Simulation summary

- NaPt4Ge4 in I422: DFT (r2SCAN) net moment 0.00 μB/formula unit